Calculated properties

Yb4SiSe3 in Cmmm
functional: r2SCAN
volume of the conventional unit cell (16 atoms): 396.2 Å³

Ge2SiC in R3m
functional: LDA
unit cell volume (hexagonal axes, Z = 3): 193.1 Å³
volume per atom: 16.09 Å³

CsBiGeS4 in P21/c
functional: r²SCANh
volume of the conventional unit cell: 834.4 Å³
number of formula units Z: 4
volume per atom: 29.80 Å³

MgScZn2 in Fm-3m
functional: r2SCAN
unit cell volume (Z = 4): 279.3 Å³

ZnAuSb in P63mc
functional: PBEsol
conventional cell volume (Z = 2): 127.9 Å³

Sc4Sb3Se in Pm-3m
functional: LDA
unit cell volume (Z = 1): 180.3 Å³
volume per atom: 22.54 Å³

CaInSeS in R3m
functional: HSE12s
unit cell volume (hexagonal axes): 295.3 Å³
number of formula units Z: 3

Tb3Ir3Ga8 in Immm
functional: r2SCAN
cell volume V (Z = 2): 502.3 Å³

WCrNi6 in Pmm2
functional: PBEsol
conventional cell volume: 88.37 Å³
number of formula units Z: 1

Ba3Mn9Sb2As6 in I4mm
functional: r²SCAN+rVV10
unit cell volume: 911.2 Å³
number of formula units Z: 2
volume per atom: 22.78 Å³

Hf2CoNi in P21/m
functional: PBEsol
cell volume V (Z = 2): 123.1 Å³

HgMg4S3Se2 in Imm2
functional: PBEsol
conventional cell volume: 489.8 Å³
number of atoms in the cell: 20

Ti2BN in Cmcm
functional: SevenNet-l3i5 (machine-learned potential)
unit cell volume: 161.8 Å³
number of formula units Z: 4
volume per atom: 10.11 Å³

InAlO3 in R3c
functional: LDA
unit-cell volume (hexagonal axes, 30 atoms): 298.6 Å³
volume per atom: 9.955 Å³

NaMnPO4·H2O in P21
functional: r²SCAN+U+rVV10
unit cell volume: 196.6 Å³
number of atoms in the cell: 20

Cr2GeTe3 in P-6m2
functional: r²SCAN+rVV10
unit cell volume (6 atoms): 147.3 Å³
volume per atom: 24.55 Å³

MnTcBr6 in P-31m
functional: r²SCAN+U+rVV10
volume of the conventional unit cell (8 atoms): 233.4 Å³

LuIn2AuO6 in P-1
functional: r2SCAN
conventional cell volume: 127.0 Å³
number of formula units Z: 1

PbSi3CGe3 in Pmm2
functional: LDA
unit cell volume (Z = 1): 158.3 Å³

Co2In9 in P21/c
functional: r2SCAN
volume of the unit cell: 463.8 Å³
number of atoms in the cell: 22

cubic barium difluoride in Fm-3m
functional: r2SCAN
cell volume V (12 atoms): 237.7 Å³

Ra2TiO4 in I4/mmm
functional: HSE06
unit-cell volume (14 atoms): 226.8 Å³
volume per atom: 16.20 Å³

HgInPTe in R3m
functional: r2SCAN
volume of the conventional unit cell (hexagonal axes): 361.5 Å³
number of formula units Z: 3

MgZn3S4 in Pmn21
functional: SevenNet-0 (machine-learned potential)
volume of the conventional unit cell (16 atoms): 335.0 Å³

Ba3Hf3As2P4 in P-1
functional: r²SCAN+rVV10
unit cell volume (12 atoms): 299.2 Å³
volume per atom: 24.93 Å³

ScRhCuSi2 in I-4m2
functional: r2SCAN
unit cell volume: 149.5 Å³
number of formula units Z: 2

FeGe2 (iron digermanide) in P4/mmm
functional: r2SCAN
volume of the unit cell: 45.90 Å³
number of atoms in the cell: 3

Y3C in R-3m
functional: PBEsol
volume of the unit cell (hexagonal axes, 12 atoms): 294.8 Å³

Tl2SbF5 in Fmm2
functional: vdW-DF-cx
unit-cell volume (Z = 4): 644.5 Å³
volume per atom: 20.14 Å³

Y2Sc3Ni3 in P21/c
functional: r2SCAN
cell volume V: 1300 Å³
number of formula units Z: 8
volume per atom: 20.31 Å³

Sc3InN4 in Cmmm
functional: SevenNet-l3i5 (machine-learned potential)
unit cell volume (16 atoms): 191.2 Å³

Ti2Ni4ZnAl in P-3m1
functional: HSE06
conventional cell volume: 104.0 Å³
number of formula units Z: 1